{"formula": "Ba2NiGe", "sg": "R3m", "xc": "r2SCAN+rVV10", "conventional cell volume (hexagonal axes) [Å³]": 423.4, "number of formula units Z": 3}
{"formula": "trigonal ScInGa2O6", "sg": "P-3m1, #164", "xc": "SevenNet-l3i5 (machine-learned potential)", "conventional cell volume (Z = 1) [Å³]": 116.4}
{"formula": "trigonal PdPtSbAs", "sg": "P3m1, #156", "xc": "GGA-PBE", "conventional cell volume (Z = 1) [Å³]": 80.36}
{"formula": "rhombohedral Hf5C2Ge2Sn", "sg": "R3m, #160", "xc": "r2SCAN+SOC", "conventional cell volume (hexagonal axes) [Å³]": 612.1, "number of formula units Z": 3, "volume per atom [Å³]": 20.40}
{"formula": "tetragonal Ti4FeRh", "sg": "P4/mmm, #123", "xc": "SOGGA11", "conventional cell volume [Å³]": 92.69, "number of formula units Z": 1}
{"formula": "D022 NbAl3", "sg": "I4/mmm", "xc": "GGA-PBEsol", "conventional cell volume (8 atoms) [Å³]": 125.3}
{"formula": "monoclinic Sc5Sn4", "sg": "C2/m, #12", "xc": "GGA-PBEsol", "conventional cell volume [Å³]": 399.3, "number of formula units Z": 2}
{"formula": "hexagonal Co2NbAl", "sg": "P6_3/mmc, #194", "xc": "r²SCAN", "conventional cell volume (Z = 2) [Å³]": 109.0, "volume per atom [Å³]": 13.63}
{"formula": "CaNb2O4", "sg": "Pbcm", "xc": "r²SCAN", "conventional cell volume [Å³]": 351.7, "number of atoms in the cell": 28, "volume per atom [Å³]": 12.56}
{"formula": "In5GaN4As2", "sg": "P31m", "xc": "BLYP", "conventional cell volume (12 atoms) [Å³]": 246.1}
{"formula": "monoclinic Cu2Ga2SeSTe2", "sg": "C2, #5", "xc": "r²SCAN", "conventional cell volume [Å³]": 377.9, "number of formula units Z": 2}
{"formula": "orthorhombic SnGeN2", "sg": "Ima2, #46", "xc": "MACE-MPA-0 (machine-learned potential)", "conventional cell volume [Å³]": 229.3, "number of formula units Z": 4, "volume per atom [Å³]": 14.33}
{"formula": "Pb3SnS4", "sg": "P4/mmm", "xc": "DFT-LDA", "conventional cell volume (Z = 1) [Å³]": 195.1}
{"formula": "monoclinic SnSi2O6", "sg": "C2, #5", "xc": "GGA-PBEsol", "conventional cell volume [Å³]": 254.7, "number of atoms in the cell": 18}
{"formula": "monoclinic BaCaTi2O6", "sg": "Cm, #8", "xc": "MACE-MPA-0 (machine-learned potential)", "conventional cell volume [Å³]": 253.5, "number of formula units Z": 2}
{"formula": "tetragonal SrMgZn", "sg": "P4/nmm, #129", "xc": "GGA-PBEsol", "conventional cell volume (6 atoms) [Å³]": 163.3, "volume per atom [Å³]": 27.21}